Simulation summary

* Hf2ZnP (P21/m): r²SCAN reflectance (450 nm) 44 %, reflectance (550 nm) 46 %, reflectance (633 nm) 49 %, reflectance (650 nm) 49 %
* SbO₂F (Cc), Mo_Sb defect: r2SCAN with HSE06 band edges (remark: further charges may be stable) unpaired electrons (charge +1) 0.00, unpaired electrons (charge 0) 1
* Au2Zn7 (P-3m1): r²SCAN colour CIELAB (L*) 89, colour CIELAB (a*) 0.00, colour CIELAB (b*) 1, colour CIELAB (C*) 1
* cubic Ho₂O₃, 600 K: r²SCAN frequency below which heat is carried (50%) 47 cm-1, frequency below which heat is carried (90%) 118 cm-1
* YCu₂ScO₂Se₂ (P4mm): r2SCAN + SOC (remark: The undoped crystal's own electrons and holes change the coefficient by 10 μV/K or more up to 10¹⁸ per cm³ at 900 K, and the second set's often at heavier doping and lower temperature too. Those values hang on the gap, and on giving electrons and holes the same relaxation time. r2SCAN usually makes a gap too narrow. HSE06 gives these bands a gap of 2.10 eV) undoped Seebeck coefficient (900 K) 26 μV/K
* Cs3YBi2S6 (C2/m): r2SCAN shifted to the HSE06 gap + SOC refractive index at long wavelengths 2.60, electronic permittivity 6.78, refractive index at 589 nm 2.97, birefringence at long wavelengths 0.206, birefringence at 589 nm 0.360, onset of direct absorption at 1 per μm 2.41 eV
* Ba(OCN)I (Pnma): r²SCAN bulk modulus 30 GPa
* Ca₂InNbO₆ (P2₁/c): r²SCAN elastic constant (C46) -1.7 GPa
* Ba₃Ag₂Zn₂Sb₄ (P-3m1): r2SCAN+rVV10 states at the Fermi level 0.049 per eV per atom
* Y₄Rh₂In₅ (P2/m): r²SCAN calculated band gap 0.0 eV
* Cs₂ZnSn₃Se₈ (P2₁2₁2₁): vdW-DF2 energy of formation -0.7 eV per atom
* CsCl-type ScPt: r²SCAN highest mode slope 3.3 cm-1/GPa, highest mode Gruneisen parameter 3.10, least Gruneisen parameter of modes from 50 cm-1 3.1, bulk modulus 151 GPa
* Y₂Ag₃ScTe₆ (C2/m): r2SCAN+rVV10 (remark: has imaginary modes) most imaginary phonon frequency -17 cm-1, highest phonon frequency 221 cm-1, highest longitudinal phonon frequency at gamma 221 cm-1
* CaLa₂Bi₂HfO₄ (Amm2): r²SCAN width of the clear window above the lowest plasmon 0.00 eV, width of the hyperbolic range of photon energy 1.59 eV, chroma C* 20, lightness L* 49, redness a* 17, yellowness b* -9
* Pd2Cu8Zn (P-1): r²SCAN mean Bader charge (Pd) -0.41 e, mean Bader charge (Cu) 0.06 e, mean Bader charge (Zn) 0.33 e
* Co₅NiAl₂ (I4/mmm): HSE calculated band gap 0.0 eV